crystal & space group & case & method & remark & result & measured \\
\hline
ordered Rb$_{0.5}$K$_{0.5}$NbO$_3$ & Amm2 & m/n superlattice, m = 1, n = 1 & LMBJ & - & electron effective mass 0.74 m_e & - \\
BaSrTeSe & R3m & - & r²SCAN+rVV10 & - & vibrational contribution to the free energy at 50 K 17 meV atom⁻¹; vibrational contribution to the free energy at 100 K 10 meV atom⁻¹; vibrational contribution to the free energy at 200 K -20 meV atom⁻¹; vibrational contribution to the free energy at 298 K -61 meV atom⁻¹; vibrational contribution to the free energy at 600 K -233 meV atom⁻¹; vibrational contribution to the free energy at 1000 K -520 meV atom⁻¹ & - \\
K$_2$Pd(SO$_4$)$_2$ & P$\bar{1}$ & temp. 300 K & DFT-r2SCAN & - & κ$_L$ along b 1.1 W/(m K) & - \\
Ti5Ru6As & Immm & - & DFT-r2SCAN & - & N(E$_F$) 0.24 per eV per atom & - \\
Ga5SbAs4 & I-4 & - & DFT-HSE06 & - & calculated energy gap 1.26 eV & - \\
BaPrMn$_2$O$_5$ & P4/mmm & - & r²SCAN+U & - & volume-normalised absorption cross-section of a small spherical particle in water over 400–700 nm 2.3 μm²/μm³; volume-normalised absorption cross-section of a small spherical particle in water over 700–1350 nm 18 μm²/μm³ & - \\
CdClI & P2$_1$/m & +3.6% axial strain in the [001] direction & HSE06+BSE & - & 589 nm refractive index with excitonic contributions included 2.248 & - \\
BiScTe3 & R3m & interstitial Te, in the growth that favours it most & r²SCAN+rVV10 with HSE06 band edges & further charges may be stable & energy of formation for net charge +4 with the electron chemical potential at the VBM 2.47 eV; energy of formation for net charge +3 with the electron chemical potential at the VBM 2.04 eV; energy of formation for net charge +2 with the electron chemical potential at the VBM 1.69 eV; energy of formation for net charge +1 with the electron chemical potential at the VBM 1.83 eV; energy of formation for net charge 0 with the electron chemical potential at the VBM 2.15 eV; energy of formation for net charge -2 with the electron chemical potential at the VBM 3.38 eV & - \\
CsSrCu2Cl6 & P-1 & - & r²SCAN+U+rVV10 & - & formation energy from the elements -1.66 eV/atom & - \\
BiInS$_3$ & P2$_1$/m & - & r²SCAN+rVV10 & - & centroid of the Bi-projected phonon DOS 77 cm^-1; centroid of the In-projected phonon DOS 114 cm^-1; centroid of the S-projected phonon DOS 216 cm^-1 & - \\
PbCuScS$_3$ & Cmcm & - & DFT-r2SCAN & - & electron effective mass 0.76 m_e & - \\
Mg$_2$Pt$_3$Si$_5$ & Cmc2$_1$ & - & DFT-r2SCAN & - & imaginary dielectric function ε$_2$ (interband only) at 0.5 eV 59; imaginary dielectric function ε$_2$ (interband only) at 0.75 eV 44; imaginary dielectric function ε$_2$ (interband only) at 1 eV 34; imaginary dielectric function ε$_2$ (interband only) at 1.25 eV 28; imaginary dielectric function ε$_2$ (interband only) at 1.5 eV 23; imaginary dielectric function ε$_2$ (interband only) at 2 eV 18 & - \\
Dy3Ir3Ga8 & Immm & - & DFT-r2SCAN & - & average imaginary part of the interband relative permittivity (800–2500 nm) 31 & - \\
Mg$_2$TiO$_4$ & P4$_1$22 & chlorine at the oxygen position, 8d site (0.03, 0.26, 0.75) & r²SCAN with HSE06 band edges & further charges may be stable & (+/0) donor level above the valence band 3.98 eV; (+/0) donor level below the conduction band 1.25 eV & - \\
α-SeO$_2$ (100) on top of zircon-type zirconium silicate (110) & - & - & r²SCAN+rVV10 with HSE06 band edges & - & ΔE$_v$ (SeO$_2$ relative to ZrSiO$_4$) -0.20 eV; ΔE$_c$ (SeO$_2$ relative to ZrSiO$_4$) -1.67 eV & - \\
Ca2Bi2O5 & P-1 & - & DFT-r2SCAN & - & strongest IR peak position 494 cm^-1; intensity of the strongest infrared line 495 km/mol; total IR intensity 6990 km/mol; highest infrared-active longitudinal optical mode frequency 659 cm^-1 & - \\
Sc$_2$NiZn & Fm$\bar{3}$m & - & DFT-r2SCAN & - & cell volume per atom 17.0 Å^3/atom & - \\
ZrPdSi & P2$_1$/m & - & DFT-r2SCAN & - & imaginary dielectric function ε$_2$ (interband only) at 0.5 eV 24; imaginary dielectric function ε$_2$ (interband only) at 0.75 eV 23; imaginary dielectric function ε$_2$ (interband only) at 1 eV 21; imaginary dielectric function ε$_2$ (interband only) at 1.25 eV 22; imaginary dielectric function ε$_2$ (interband only) at 1.5 eV 26; imaginary dielectric function ε$_2$ (interband only) at 2 eV 26 & - \\
orthorhombic LaYO$_3$ & - & magnesium at the lanthanum position & DFT-HSE06 & - & (+/−) transition level above the valence band 1.02 eV; (+/−) transition level below the conduction band 5.31 eV & - \\
Rb$_3$LiCr$_2$Br$_9$ & P$\bar{3}$m1 & - & r²SCAN+U+rVV10 & - & Cr NQCC (absolute value) 18.7 MHz; max. NQR freq. (Cr) 9.35 MHz & - \\
GaNb$_4$Te$_8$ & R3m & - & DFT-HSE06 & - & magnitude of the largest Nb magnetic moment within atomic spheres 0.65 μB & - \\
AcWO$_4$F & C2/m & - & DFT-r2SCAN & - & mean net atomic charge of Ac from Bader analysis 2.46 e; mean net atomic charge of W from Bader analysis 2.96 e; mean net atomic charge of O from Bader analysis -1.15 e; mean net atomic charge of F from Bader analysis -0.82 e & - \\
SrYCuTe2Se & Cmcm & - & r²SCAN+rVV10 & - & linear pressure coefficient of E$_g$ -49.9 meV/GPa; calculated hydrostatic deformation potential of the gap (dE_g/dlnV) 2.51 eV; calculated slope of the minimum direct gap vs. ln(V/V$_0$) 1.01 eV; incompressibility K 50.2 GPa & - \\
Cs$_2$SrF$_4$ & Pbam & (110) facet & r²SCAN+rVV10 & - & surface ionisation energy 5.84 eV & - \\
NaU$_3$O$_8$ & P$\bar{6}$2m & - & r²SCAN+U shifted to the HSE06 gap & - & real part of the refractive index at 589 nm with the electric field perpendicular to c 2.22; index of refraction along c at a wavelength of 589 nm 2.25 & - \\
KLaS$_2$ & R$\bar{3}$m & temp. 300 K & r²SCAN+rVV10 & - & lattice thermal conductivity κ$_L$ of an individual 100 nm crystallite along the a axis 3.9 W/(m K); lattice thermal conductivity κ$_L$ of an individual 100 nm crystallite along the b axis 3.9 W/(m K); phonon thermal conductivity in the c direction inside one 100 nm grain 1.4 W/(m K) & - \\
BaMg$_4$In$_2$ & P4$_2$/mnm & - & DFT-r2SCAN & - & avg. Bader vol. (Ba) 30.1 Å³; avg. Bader vol. (Mg) 13.3 Å³; avg. Bader vol. (In) 55.0 Å³ & - \\
SnTe$_2$S$_6$ & C2/m & - & r²SCAN+rVV10 & - & linear pressure coefficient of E$_g$ -26.0 meV/GPa; calculated hydrostatic deformation potential of the gap (dE_g/dlnV) 0.66 eV; calculated slope of the minimum direct gap vs. ln(V/V$_0$) 1.04 eV; incompressibility K 25.3 GPa & - \\
ordered TaSe$_{0.75}$S$_{1.25}$ & Cm & - & r²SCAN+D3(BJ) & - & formation energy from the elements -1.13 eV/atom & - \\
Ni2In-type MnPtGa & - & (10$\bar{1}$3) facet & DFT-r2SCAN & - & E$_{vac}$ − E$_F$ 4.31 eV & - \\
fcc copper (100)/rhombohedral Al$_6$Ge$_5$ (11$\bar{2}$0) stack & - & - & r²SCAN+rVV10 with HSE06 band edges & this method failed a lab check: a barrier's change between two metals on one substrate & n-type Schottky barrier 0.661 eV; p-type Schottky barrier 0.147 eV & - \\
Ca$_2$Al$_2$SiO$_7$ & P$\bar{4}$2$_1$m & - & r²SCAN shifted to the HSE06 gap & - & refractive index n (λ → ∞) 1.66; clamped-ion dielectric permittivity ε(∞) 2.75; n at 589 nm 1.67; birefringence in the long-wavelength limit 0.007; birefringence at 589 nm 0.008; reciprocal dispersive power 61 & refractive index 1.669 (gehlenite, at 589 nm), size of the birefringence 0.011 (gehlenite) \\